formula & space group & functional & density of states at the Fermi level [per eV per atom] \\
\hline
Pd$_2$CuAl$_3$ & #164 & r2SCAN meta-GGA & 0.21 \\